DFT results

With HSE06, we obtain for MnZrO3 (R3c) a magnetic moment of 0.00 μB/atom. Calculations on hexagonal Ca2Ni3Sn (P63/mmc, hexagonal) with r2SCAN yield a magnetic moment of 0.00 μB/atom. Calculations on K3AgCl4 (Pmm2) with r2SCAN yield a magnetic moment of 0.00 μB/atom. Calculations on ferroelectric LiNbO3 (R3c) with r2SCAN+D4 yield a magnetic moment of 0.00 μB/atom. With optB86b-vdW, we obtain for (NO2)BF4 (R3m) a magnetic moment of 0.00 μB/atom. With r2SCAN+rVV10, we obtain for tetragonal LiCuIn2Te4 (I-4, tetragonal) a magnetic moment of 0.00 μB/atom. With r2SCAN, we obtain for Ba2CuIrO6 (I4/m) a magnetic moment of 0.00 μB/atom. Calculations on cubic Na2AgSn (F-43m, cubic) with r2SCAN yield a magnetic moment of 0.00 μB/atom. Calculations on rhombohedral ZrHCl (R-3m, rhombohedral) with r2SCAN yield a magnetic moment of 0.00 μB/atom. With r2SCAN, we obtain for tetragonal La2BiO4Cl (P4mm, tetragonal) a magnetic moment of 0.00 μB/atom. Calculations on monoclinic CrSn2 (C2/c, monoclinic) with PBE yield a magnetic moment of 0.00 μB/atom. With PBE, we obtain for Li2SnF6 (P-31m) a magnetic moment of 0.00 μB/atom. Calculations on monoclinic FeP4 (P21/c, monoclinic) with r2SCAN yield a magnetic moment of 0.00 μB/atom. Calculations on tetragonal PaOsPO (P4/nmm, tetragonal) with r2SCAN yield a magnetic moment of 0.00 μB/atom. Calculations on La2Th (I4/mmm) with r2SCAN yield a magnetic moment of 0.00 μB/atom. Calculations on rhombohedral NiBe7B (R3m, rhombohedral) with r2SCAN yield a magnetic moment of 0.00 μB/atom.